With r2SCAN+U, we obtain for iron oxyfluoride (P4/mbm, tetragonal) a conventional cell volume (Z = 4) of 165.8 Å³.
With r2SCAN+rVV10, we obtain for K3Sn2O3Br (P-3m1, trigonal) a cell volume V of 212.7 Å³, a number of atoms in the cell of 9 and a volume per atom of 23.63 Å³.